crystal; space group; method; result
V2MoGe2; P4/mbm; r²SCAN; "unit cell volume 143.5 Å³; number of atoms in the cell 10; volume per atom 14.35 Å³"
CsScSnSe3; Cmcm; r²SCAN; "unit cell volume (24 atoms) 836.6 Å³; volume per atom 34.86 Å³"
SnGeSi4; P-1; GFN1-xTB (tight binding); "unit cell volume 284.6 Å³; number of formula units Z 2"
monoclinic PdFe₂S₄; C2/m; r2SCAN+rVV10; "unit cell volume (Z = 2) 228.3 Å³; volume per atom 16.31 Å³"